DFT results

Br$_7$Cu$_2$Fr$_3$ (space group I4/mmm, tetragonal) by r2SCAN+rVV10 → interband ε2 (3 eV) 0.15, interband ε2 (5 eV) 1.2
Sc3Ru2Ge (space group P4/mmm) by r2SCAN meta-GGA → interband ε2 (3 eV) 15, interband ε2 (5 eV) 11